Computed values

compound  space group  system  method  result
Bi15O24Y  Pm, No. 6  -  r2SCAN  average volume per atom 17.1 Å3/atom
Bi12O20Sn  I23, No. 197  interstitial H  r²SCAN with HSE06 band edges  (+/-) level relative to the valence band maximum 2.91 eV; (+/-) level's depth below the conduction band minimum 0.61 eV